With r²SCAN, we obtain for Hf₂Pd₄ZnAl [No. 164] a unit cell volume (8 atoms) of 134.2 Å³ and a volume per atom of 16.77 Å³.

With GGA-PBE, we obtain for Co3PdSi4 [R3] a unit cell volume (hexagonal axes, Z = 3) of 281.3 Å³.

Calculations on ordered HfGe₀.₅Si₀.₅O₄ [No. 82] with MACE-MPA-0 (machine-learned potential) yield a unit cell volume (24 atoms) of 246.1 Å³ and a volume per atom of 10.25 Å³.

With PET-OMAD-S (machine-learned potential), we obtain for MoO3 [Cmcm] a unit cell volume of 225.7 Å³, a number of formula units Z of 4 and a volume per atom of 14.11 Å³.